When FeRhCu (space group P4/nmm) is calculated with r²SCAN, the energy above the hull (EAH) is 78 meV atom⁻¹, the atomization energy per atom is 4.75 eV per atom, the density of states at the Fermi level is 0.50 per eV per atom, the bare Sommerfeld coefficient is 3.54 mJ/(mol K²) and the ρ_calc is 9.75 g/cm^3.